Simulation summary

* Co2Sc3Si4 in No. 12: r2SCAN meta-GGA second-order elastic constant C46 0.9 GPa